DFT results

B4 magnesium selenide, I replacing Se (ISe), 1 in 36 | HSE06+SOC | calculated max. energy gap near EF: 3.284 eV [observed: undoped MgSe (zinc blende, F-43m): band gap 4.05 eV (300 K)]
CoSc2VN4 (P1) | r2SCAN | calculated density: 5.09 g/cm³ | signed distance to the hull of all other phases (positive above): 245 meV/atom | crystal binding energy relative to isolated atoms: 5.76 eV atom⁻¹ | D(EF): 0.13 per eV per atom
silver thioarsenate (Pmn21), H interstitial defect (H_i) | HSE06 | charge-state transition level (−/+) referenced to the VBM: 1.11 eV | charge-state transition level (−/+) under the CBM: 0.46 eV
Ni2AuGa2 (P4/mbm) | r2SCAN | electron occupation of the 4p subshell per gallium atom: 2.5 | centroid of the occupied Ga 4p PDOS (EF = 0): -4.32 eV
iron rhodium fluoride (FeRhF6) (R-3) | r²SCAN+U | net magnetization: 0.62 μ_B/atom
intermetallic BaAu2 (P6/mmm), conduction electrons | r²SCAN + SOC (remark: The undoped crystal's own electrons and holes change the coefficient by 10 μV/K or more up to 10²¹ per cm³ at 300 K, up to 10²¹ at 600 K and up to 10²¹ at 900 K, and the second set's often at heavier doping and lower temperature too. Those values hang on the overlap, and on giving electrons and holes the same relaxation time. r2SCAN can close a real gap. HSE06 gives these bands no gap) | S (300 K, doping 1e+18 cm⁻³): -7 μV/K | S (300 K, doping 1e+19 cm⁻³): -7 μV/K | S (300 K, doping 1e+20 cm⁻³): -7 μV/K | S (300 K, doping 1e+21 cm⁻³): -6 μV/K
neptunium cobalt germanide (NpCo2Ge2) (I4/mmm) | r2SCAN | volume per atom: 16.2 Å³ per atom
antifluorite magnesium germanide, Cu replacing Mg (CuMg), in the growth that favours it most | r²SCAN with HSE06 band edges | energy of defect formation with the Fermi level at the gap centre: 0.88 eV
magnesium cadmium sulfide (Mg3CdS4) (P-43m) | r²SCANh | formation enthalpy: -1.47 eV atom⁻¹
rubidium lanthanum neptunium selenide (Rb2LaNpSe4) (P2/m) | r²SCAN+rVV10 | Bader partial charge averaged over Rb sites: 0.79 e | Bader partial charge averaged over La sites: 1.85 e | Bader partial charge averaged over Np sites: 1.81 e | Bader partial charge averaged over Se sites: -1.31 e
Ag3Te2Se4 (C2/m) | r²SCAN+rVV10 | formation enthalpy: -0.02 eV atom⁻¹
barium copper silicide (BaCu2Si) (Cmcm) | r2SCAN | plasma frequency ωp: 4.04 eV | √⟨v_F²⟩: 5.41 ×10⁵ m/s | ρ0 × λ: 17.2 ×10⁻¹⁶ Ω m² | smallest principal plasma frequency: 2.26 eV | maximum plasma energy ħω_p: 4.69 eV | ρλ along the most favorable axis: 12.6 ×10⁻¹⁶ Ω m²
PKU-5 (Al4B6O15) | r2SCAN | calculated direct band gap: 6.76 eV
YPSe2S2 (P-1) | r²SCAN and r²SCAN+rVV10 | ε∞: 5.57 | ionic dielectric constant: 3.06 | refractive index: 2.36 | Δn: 0.338 | electronic zero-frequency reflectivity R(0): 0.164 | electronic polarizability volume: 21.5 Å³ per formula unit
LaAlTiO5 (C2/c) | HSE06 | calculated direct band gap: 5.243 eV | median optical transition energy: 10.07 eV
francium rubidium yttrium bromide (Fr2RbYBr6) (Fm-3m) | r²SCAN + SOC | Eg (r2SCAN+SOC): 4.72 eV